First-principles data

Crystal	Symmetry	Case	Functional	Remark	Result
SnFe3Hf2	P6_3/mmc, #194	-	r²SCAN	-	bulk modulus B 133 GPa
Y2GeS	R-3m	-	WC	-	volume 23 Å^3/atom
wurtzite GaSb	P63mc	interstitial H, in the growth that favours it most	r²SCAN+rVV10 with HSE06 band edges	-	formation energy (charge +1, Fermi level at VBM) 1.87 eV; formation energy (charge -1, Fermi level at VBM) 2.12 eV
Al2CaGeO6	R-3, #148	-	r²SCAN	-	B/G ratio 1.75; longitudinal sound velocity 7.89 km s⁻¹; transverse elastic wave velocity vt 4.50 km s⁻¹; vm 5.00 km s⁻¹; Debye characteristic temperature 661 K; minimum lattice thermal conductivity 1.9 W m⁻¹ K⁻¹
Au5Ta	P4/mmm, #123	-	r²SCAN	-	volume 17 Å^3/atom
IrInFeO6	P-31c, #163	-	r²SCAN+U	-	per-atom electron population of the occupied Fe(3d) states 5.6; centroid of the occupied Fe 3d PDOS (E_VBM = 0) -6.40 eV; per-atom electron population of the occupied In(5s) states 0.5; centroid of the occupied In 5s PDOS (E_VBM = 0) -5.36 eV; per-atom electron population of the occupied In(5p) states 0.6; centroid of the occupied In 5p PDOS (E_VBM = 0) -4.34 eV
SnInAu4Mg2	R-3m, #166	-	r²SCAN	-	ε″ (interband, 0.5 eV) 90; ε″ (interband, 0.75 eV) 68; ε″ (interband, 1 eV) 70; ε″ (interband, 1.25 eV) 69; ε″ (interband, 1.5 eV) 45; ε″ (interband, 2 eV) 21
ThAg2Tl2Te4	C2/m, #12	-	r²SCAN+rVV10	-	EFG Vzz (Tl) 4.73 ×10²¹ V/m²; ηQ(Tl) 0.62; EFG Vzz (Ag) 1.08 ×10²¹ V/m²; ηQ(Ag) 0.54; EFG Vzz (Th) 11.3 ×10²¹ V/m²; ηQ(Th) 0.32
Y2CuAu	P21/m	-	r²SCAN	-	Fermi-level DOS including spin-orbit effects 0.71 per eV per atom
Ga3Pd2La2	C2/m, #12	-	r²SCAN	-	volume 21 Å^3/atom
Fe2Y2B2C	C2/m, #12	-	r²SCAN	-	⟨q_Bader⟩(Y) 1.75 e; ⟨q_Bader⟩(Fe) 0.01 e; ⟨q_Bader⟩(B) -0.99 e; ⟨q_Bader⟩(C) -1.52 e
InZnPS	R3m, #160	-	r²SCAN	-	highest principal lattice thermal conductivity (LTC) at room temperature from an r2SCAN phonon BTE calculation 15.18 W m⁻¹ K⁻¹; lattice thermal conductivity enhancement on isotopic purification at room temperature (r2SCAN) 1.52 %
GaAlSc4N2	P-6m2, #187	-	PET-OMat-S (machine-learned potential)	-	G_VRH 64.79 GPa; Young's modulus E in the Hill approximation 159.0 GPa; elastic constant C11 186.5 GPa; elastic constant C12 61.79 GPa; elastic constant C13 48.53 GPa; elastic constant C33 183.3 GPa
CuNaSe	P4/nmm, #129	conduction-band electrons	r²SCAN + SOC	The undoped crystal's own electrons and holes change the coefficient by 10 μV/K or more up to 10¹⁸ per cm³ at 900 K, and the second set's often at heavier doping and lower temperature too. Those values hang on the gap, and on giving electrons and holes the same relaxation time. r2SCAN usually makes a gap too narrow. HSE06 gives these bands a gap of 1.16 eV	Seebeck coefficient at room temperature and a carrier concentration of 1e+18 cm⁻³ -230 uV/K; Seebeck coefficient at room temperature and a carrier concentration of 1e+19 cm⁻³ -82 uV/K; Seebeck coefficient at room temperature and a carrier concentration of 1e+20 cm⁻³ -25 uV/K
BaZrO3	R-3c	Ba vacancy	r²SCAN with HSE06 band edges	-	number of unpaired electrons in the -1 charge state 1; number of unpaired electrons in the -2 charge state 0.00
Ca3Pd2P3	Cmcm	-	r²SCAN	-	plasma energy 2.67 eV; rms Fermi velocity ⟨v_F²⟩^(1/2) 4.25 ×10⁵ m/s; product of resistivity and mean free path 32.9 ×10⁻¹⁶ Ω m²; lowest free-carrier plasma energy 1.66 eV; largest principal value of ωp 3.84 eV; ρ0λ along the best axis 17.7 ×10⁻¹⁶ Ω m²
La3Pt8In	R3m	-	r²SCAN	-	ε″ (interband, 3 eV) 16; ε″ (interband, 5 eV) 9.3
Al6Zn2Sr	P4/mmm, #123	-	r²SCAN	-	plasma energy 6.60 eV; rms Fermi velocity ⟨v_F²⟩^(1/2) 8.64 ×10⁵ m/s; product of resistivity and mean free path 10.6 ×10⁻¹⁶ Ω m²; lowest free-carrier plasma energy 4.37 eV; largest principal value of ωp 7.47 eV; ρ0λ along the best axis 8.42 ×10⁻¹⁶ Ω m²
Cu2PdTe	I4/mmm, #139	-	r²SCAN	-	net spin moment 0.0 μB per atom
W4Nb3La7O30	P-1, #2	-	r²SCAN + SOC	-	spin-splitting energy ΔE (VB) 0.00 meV; valence-band linear Rashba/Dresselhaus spin-splitting coefficient 0.00 eV Å; conduction-electron spin splitting 0.00 meV; coefficient α of the linear-in-k spin splitting in the conduction band 0.00 eV Å
chromium(III) telluride(0001) slab	P-31c, #163	top layer half a plane of Cr, then 3 Te	r²SCAN	-	tensile surface stress τ averaged over in-plane directions 0.4 N/m
Be2Nb3TiB6	P6/mmm, #191	plane: (0 0 1), along: 1 0 0	r²SCAN	-	ideal shear strength on the (001) plane along the a axis 43.8 GPa; shear strain at peak stress 30 %
CNSOF5(011) slab	Pnma, #62	-	r²SCAN+rVV10	-	specific surface energy 0.1 J m-2
Hf4AlC2N	P63/mmc	-	r²SCAN	-	calculated bandgap 0.0 eV